DFT results

Ni2SrF6 [P-31m]; PBEsol; volume of the unit cell: 122.9 Å³; number of formula units Z: 1; volume per atom: 13.66 Å³